crystal, symmetry, method, result
In4NP3, Pmm2, DFT (PBEsol), unit-cell volume 180.2 Å³; number of formula units Z 1
CuRhCaSr, Amm2, r2SCAN meta-GGA, unit-cell volume 198.2 Å³; number of atoms in the cell 8; volume per atom 24.78 Å³
Ni2As, P-62m, r2SCAN meta-GGA, unit-cell volume 110.2 Å³; number of atoms in the cell 9
rutile (TiO2), -, r2SCAN meta-GGA, unit-cell volume (6 atoms) 62.71 Å³; volume per atom 10.45 Å³
Al2La4O9, P21/c, HSE06 hybrid DFT, unit-cell volume (60 atoms) 944.4 Å³
Al2ZnCr, I-4m2, PET-OMat-S (machine-learned potential), unit-cell volume 110.6 Å³; number of formula units Z 2
HfTiV2Ge2, Cmmm, PET-OMAD-S (machine-learned potential), unit-cell volume 370.2 Å³; number of atoms in the cell 24
Pd5Hf, Cmmm, HSE06 hybrid DFT, unit-cell volume 187.1 Å³; number of formula units Z 2; volume per atom 15.59 Å³
GaSeCl, P3m1, HSE06+D3, unit-cell volume (3 atoms) 76.02 Å³
Li2ThSr2Te5, C2/m, r2SCAN+SOC, unit-cell volume (Z = 2) 655.6 Å³
Cu3Mn2Ta2O12, Pn-3, r2SCAN+U, unit-cell volume 394.4 Å³; number of atoms in the cell 38
CdPbBaO2Cl2, Cm, SCAN+rVV10, unit-cell volume (Z = 2) 315.1 Å³
KSc2B2O2, R-3m, r2SCAN+rVV10, unit-cell volume (hexagonal axes) 251.6 Å³; number of formula units Z 3; volume per atom 11.98 Å³
AuHf12Sn3O32, P1, r2SCAN meta-GGA, unit-cell volume 585.1 Å³; number of atoms in the cell 48
HgCd2S2Se, Cmc21, DFT (PBEsol), unit-cell volume 627.3 Å³; number of formula units Z 4
Mg6NPAs2, Fm-3m, SevenNet-l3i5 (machine-learned potential), unit-cell volume 750.2 Å³; number of formula units Z 4; volume per atom 18.75 Å³
SnW2S4Se2, Cm, rev-vdW-DF2, unit-cell volume 371.5 Å³; number of atoms in the cell 18
ZrMo3Ga2C2, P3m1, r2SCAN meta-GGA, unit-cell volume 112.2 Å³; number of formula units Z 1
NiTa2As, P21/m, r2SCAN+rVV10, unit-cell volume 120.2 Å³; number of formula units Z 2
YTaO4, P-4m2, DFT (PBE), unit-cell volume 70.09 Å³; number of atoms in the cell 6
ilmenite NbNaO3, -, DFT (PBE), unit-cell volume (hexagonal axes) 398.6 Å³; number of atoms in the cell 30
rhombohedral GaF3, -, DFT (PBEsol), "unit-cell volume (hexagonal axes, 24 atoms) 283.9 Å³"
Sc2NiPt, P4/mmm, r2SCAN meta-GGA, unit-cell volume (Z = 1) 66.72 Å³
Li2YB2C, I4/mmm, r2SCAN meta-GGA, unit-cell volume (12 atoms) 154.9 Å³; volume per atom 12.90 Å³